First-principles data

Compound & Symmetry & Theory & Conventional cell volume (12 atoms) [Å³] \\
\hline
Ca2Sn & Pnma & r2SCAN meta-GGA & 382.9 \\